Sn4As2Se (R-3m)
functional: r2SCAN+rVV10
unit-cell volume (hexagonal axes): 1079 Å³
number of atoms in the cell: 42

CuAl2-type Cr2B
functional: r²SCAN
unit-cell volume: 110.8 Å³
number of atoms in the cell: 12

B11 TiCu
functional: EAM (force field)
unit-cell volume (4 atoms): 59.39 Å³

In4GaP5 (I-4, tetragonal)
functional: r2SCAN+D3(BJ)-ATM
unit-cell volume: 485.7 Å³
number of formula units Z: 2